Calculated properties

UWB4 in Cmmm, Sr_U, substituted fraction x = 1/4 / HSE06 (remark: doubtful: it includes the strain energy of another functional's geometry) / substitutional energy: 2.72 eV
CaHf3N4 in P63/mmc, Na_Ca, substituted fraction x = 1/6 / PET-MAD-S 1.6 (machine-learned potential) / substitutional energy: 1.04 eV
Bi3InSe6 in Cm, Hf_Bi (site 1 of 3), substituted fraction x = 1/9 / rVV10 (remark: doubtful) / substitutional energy: -1.88 eV
Ga5Al3Sb8 in Cm, Ge substituting for Al (site 2 of 3), 1 in 6 / PBEsol (remark: doubtful) / substitutional energy: 0.86 eV
BaAg2BiAs in P4/nmm, Rb substituting for Ba, 1 in 8 / TM (remark: doubtful: it includes the strain energy of another functional's geometry) / substitutional energy: 1.80 eV
IrCoPt in I4mm, Ni_Ir, substituted fraction x = 1/18 / SevenNet-l3i5 (machine-learned potential) / substitutional energy: -0.28 eV
HfS2Cl2, I_Cl in a sheet, substituted fraction x = 1/12 / HSE06 / substitutional energy: 1.09 eV
AlB2-type ZrB2, Nb_Zr, substituted fraction x = 1/8 / r2SCAN+SOC / substitutional energy: 0.93 eV
Y4Rh3Pd in P4/mmm, Ni substituting for Rh (site 3 of 3), 1 in 12 / r2SCAN / substitutional energy: 1.19 eV
Cr4VTe8 in P-3m1, Br_Te (4-fold site), substituted fraction x = 1/16 / r2SCAN (remark: doubtful: it includes the strain energy of another functional's geometry) / substitutional energy: -0.74 eV
AuAg2Sn in P4/mmm, In_Ag, substituted fraction x = 1/16 / r2SCAN (remark: doubtful) / substitutional energy: 0.08 eV
Sn4SeTe3 in P2/c, N_Se, substituted fraction x = 1/4 / r2SCAN (remark: doubtful: the cells may differ in a second way, such as a distortion that only some of them made, so their differences needn't come from the stated change) / substitutional energy: 2.09 eV
NiGe in P4/nmm, Cu substituting for Ni, 1 in 16 / r2SCAN / substitutional energy: 1.00 eV
HfMoN in P3m1, C substituting for N, 1 in 9 / HSE06 (remark: doubtful: it includes the strain energy of another functional's geometry) / substitutional energy: 0.58 eV
HfTi2GeO8 in Cm, In substituting for Ti (5-fold site), 1 in 6 / r2SCAN+rVV10 / substitutional energy: 6.39 eV
Sc2Se3 in R-3m, Br_Se (6-fold site), substituted fraction x = 1/21 / r2SCAN (remark: doubtful: it includes the strain energy of another functional's geometry) / substitutional energy: 1.14 eV
Hf2InC in R3m, Nb_Hf (site 1 of 2), substituted fraction x = 1/14 / HSE06 (remark: doubtful: it includes the strain energy of another functional's geometry) / substitutional energy: 0.53 eV
Ba2Ir3O9 in I23, Sb_Ir, substituted fraction x = 1/6 / r2SCAN (remark: doubtful) / substitutional energy: -2.50 eV
NiAl2O4 in I41/amd, Mn_Ni, substituted fraction x = 1/4 / MS-B86bl (remark: doubtful: it includes the strain energy of another functional's geometry) / substitutional energy: -2.35 eV
tetragonal SrHfO3 in I4/mcm, Cd substituting for Sr, 1 in 8 / r2SCAN (remark: doubtful: the cell's symmetry or starting geometry may have kept it from a lower structure) / substitutional energy: 4.92 eV
TaRuCoPt in Pmmm, Mn_Co, substituted fraction x = 1/8 / PET-OMat-S (machine-learned potential) / substitutional energy: 0.14 eV
InGa5Sb6 in P1, Cd_In, substituted fraction x = 1/4 / HSE06 (remark: doubtful) / substitutional energy: 0.61 eV
HgZn3Te4 in Pmn21, Bi_Te (site 1 of 3), substituted fraction x = 1/16 / r2SCAN+rVV10 / substitutional energy: 1.88 eV
Mg2La3Al7 in R-3m, Zn_Al (7-fold site), substituted fraction x = 1/28 / PBEsol / substitutional energy: 0.04 eV
Y2Pd5Cu5 in Pmmm, Pt_Pd (next to 4 Cu, 5 Pd and 3 Y), substituted fraction x = 1/10 / r2SCAN-L (remark: doubtful: it includes the strain energy of another functional's geometry) / substitutional energy: -0.38 eV
Ga3Al3PAs5 in Pmm2, Si_Ga (next to 3 As and 1 P), substituted fraction x = 1/6 / SCAN (remark: doubtful: it includes the strain energy of another functional's geometry) / substitutional energy: 1.61 eV
Ru2CoAl3 in Fmmm, Pt substituting for Al (next to 2 Co and 6 Ru), 1 in 12 / PBEsol (remark: doubtful) / substitutional energy: 1.58 eV
cubic perovskite KTaO3, Re_Ta, substituted fraction x = 1/7 / PBEsol (remark: doubtful: two programs disagree under PBEsol) / substitutional energy: 5.50 eV
cation-ordered rock-salt Li3NbO4, Sr_Nb, substituted fraction x = 1/4 / PBEsol / substitutional energy: 9.68 eV
Ag2HgSiSSe3 in Cm, Br substituting for S, 1 in 4 / r2SCAN / substitutional energy: 0.51 eV
L12 VCo3, Re_V, substituted fraction x = 1/8 / r2SCAN / substitutional energy: 0.86 eV
LaIrRhAs2 in Cmme, P_As (4-fold site), substituted fraction x = 1/12 / r2SCAN+SOC (remark: doubtful: it includes the strain energy of another functional's geometry) / substitutional energy: -0.67 eV